Calculated properties

[r2SCAN+rVV10] glassy Se54Te25Si15Ge6 (remark: a learned potential made the glass): vibrational entropy (300 K) = 4.96 k_B per atom, phonon zero-point energy = 30.0 meV per atom
[r2SCAN+rVV10] glassy SiO2-SrO-Al2O3 (molar ratio 42.5:42.5:14.9) (remark: a learned potential made the glass): vibrational entropy (300 K) = 2.21 k_B per atom, phonon zero-point energy = 83.6 meV per atom
[r2SCAN+rVV10] glassy Al2O3/B2O3-doped SiO2 (6.6 mol% Al2O3 and 3.9 mol% B2O3) (remark: a learned potential made the glass; the cells have voids): vibrational entropy (300 K) = 1.71 k_B per atom, phonon zero-point energy = 105 meV per atom
[r2SCAN+rVV10] amorphous Hf77Al23 oxide (remark: a learned potential made the glass): vibrational entropy (300 K) = 2.27 k_B per atom, phonon zero-point energy = 72.2 meV per atom